First-principles data

compound	symmetry	system	functional	remark	result
CdI2-type tin(IV) selenide	-	holes	PBEsol on HSE06 bands + SOC	Along at least one direction, the mobility isn't converged	charge-carrier drift mobility μ at a temperature of 300 K 23 cm²/(V s); weighted mobility μ_w at 300 K 110 cm²/(V s); carrier diffusion coefficient at 300 K 0.59 cm²/s; carrier momentum relaxation time τ_m at T = 300 K 11 fs; conductivity mass (300 K) 0.85 m0; multivalley density of states effective mass (300 K) 2.9 m0
CrMnB2	Amm2, orthorhombic	(013) surface	r2SCAN	-	surface energy γ 3.15 J m⁻²
CsNaFe2I8	P-3	-	r2SCAN+U+rVV10	-	electron effective mass m_n* (density of states) 13 m0; conduction-band effective DOS at 300 K 1.1e+21 cm^-3; separation between the lowest conduction band and the next one of the same spin 0.00 eV; effective mass of a hole (m*_h) 4.2 m0; m*_DOS,h 5.1 m0; N_V (300 K) 2.9e+20 cm^-3
La2Rh2Zn3	C2/m, monoclinic	-	r2SCAN	-	La 5d partial density of states at the Fermi level per eV per La atom 0.62; La 4f partial density of states at the Fermi level per eV per La atom 0.078; Rh 4d partial density of states at the Fermi level per eV per Rh atom 0.34; Zn 3d partial density of states at the Fermi level per eV per Zn atom 0.009
amorphous Si83Zr9Al8 oxide	-	-	r2SCAN+rVV10	a learned potential made the glass; the cells have voids	average Z*(Al) 2.62 e; average Z*(O) -1.65 e; average Z*(Si) 3.24 e; average Z*(Zr) 4.02 e
CaYNi	Cmcm, orthorhombic	-	r2SCAN	metallic, and in good metals electrons carry most of the heat	Pugh's ratio B/G 2.02; longitudinal wave velocity 4.04 km s⁻¹; transverse acoustic velocity 2.21 km s⁻¹; mean sound speed 2.46 km s⁻¹; Debye characteristic temperature 244 K; minimum lattice thermal conductivity κ_min 0.52 W/m·K
CaAlAg4	F-43m, cubic	-	WC	-	mean density of states in a window of roughly ±0.2 eV centred on E_F 0.485 states/eV per atom
FrLiHgSe2	I-4m2, tetragonal	-	HSE06+BSE	-	median optical transition energy 4.906 eV